Simulation summary

According to PET-OMat-S (machine-learned potential), CoNiAl2 in P2/m, #10 has a unit cell volume (12 atoms) of 142.0 Å³.

According to PBE+U, Ca3RuFeO6 in R-3c, #167 has a volume of the unit cell (hexagonal axes) of 813.8 Å³ and a number of atoms in the cell of 66.

At the DFT (PBEsol) level, Cr4In in I4/m, #87 (remark: not the ground state; doubtful) shows a cell volume V (10 atoms) of 128.1 Å³.

According to r2SCAN meta-GGA, CsKLiBi in R3m, #160 (remark: doubtful: two programs disagree under PBEsol) has a unit cell volume (hexagonal axes, 12 atoms) of 524.3 Å³.